DFT results

hexagonal Nb$_{2}$AlC(0001) on a hexagonal Ta$_{2}$AlC(0001) substrate by r²SCAN+rVV10 -> ideal work of separation (W$_{sep}$) 6.64 J/m2, shortest interatomic distance across the interface 3.03 angstrom, contact potential -0.284 eV
cubic titanium nitride (100) on a bcc vanadium(110) substrate, lattice match 3 by r²SCAN+rVV10 -> ideal work of separation (W$_{sep}$) 3.56 J/m2, shortest interatomic distance across the interface 2.01 angstrom, contact potential -2.15 eV
rock-salt cadmium oxide (100) on a cubic aluminum phosphide (100) substrate by r²SCAN+rVV10 -> ideal work of separation (W$_{sep}$) 2.11 J/m2, shortest interatomic distance across the interface 1.75 angstrom, interface dipole -1.30 eV
monoclinic Nb$_{2}$Se(001) on a hexagonal thulium(0001) substrate by r²SCAN+rVV10 -> ideal work of separation (W$_{sep}$) 2.34 J/m2, shortest interatomic distance across the interface 2.80 angstrom, contact potential 0.27 eV
cubic hafnium nitride (100) on a cubic ScPt$_{3}$(100) substrate by r²SCAN+rVV10 -> ideal work of separation (W$_{sep}$) 3.79 J/m2, shortest interatomic distance across the interface 2.55 angstrom, contact potential -2.96 eV
trigonal CaCd$_{2}$As$_{2}$(0001) on a γ-AgI(111)B substrate by r²SCAN+rVV10 -> ideal work of separation (W$_{sep}$) 0.540 J/m2, shortest interatomic distance across the interface 2.52 angstrom, interface dipole -0.415 eV
monoclinic arsenic telluride (001) on a cubic aluminum phosphide (100) substrate by r²SCAN+rVV10 -> ideal work of separation (W$_{sep}$) 1.12 J/m2, shortest interatomic distance across the interface 2.37 angstrom, interface dipole -0.18 eV
cubic cesium hexafluorogermanate (110) on a monoclinic arsenic triselenide (010) substrate by r²SCAN+rVV10 -> ideal work of separation (W$_{sep}$) 0.203 J/m2, shortest interatomic distance across the interface 2.99 angstrom, interface dipole -0.0679 eV